Computed values

## SiSn in P-3m1, #164
GGA-PBEsol results
unit cell volume: 105.9 Å³
number of formula units Z: 2

## Pb2ZrTiO6 (lead zirconate titanate 50/50) in P4mm, #99
r2SCAN meta-GGA results
volume of the unit cell (10 atoms): 137.8 Å³

## SrPt3Cu2 in P6/mmm
GGA-PBEsol results
unit cell volume: 102.5 Å³
number of formula units Z: 1

## HfWGa4 in F-43m, #216
HSE03 results
unit cell volume (Z = 4): 378.6 Å³

## cubic RbBH4 in F-43m
rev-vdW-DF2 results
unit cell volume (Z = 4): 327.1 Å³

## BaSr3TiCoO8 in Amm2, #38
PET-OMat-S (machine-learned potential) results
conventional cell volume: 388.4 Å³
number of atoms in the cell: 28

## SrCa2H6 in Immm, #71
r2SCAN meta-GGA results
unit cell volume: 258.5 Å³
number of atoms in the cell: 18

## HfNb2TaC4 in P2/m, #10
TM results
volume of the unit cell (Z = 1): 90.75 Å³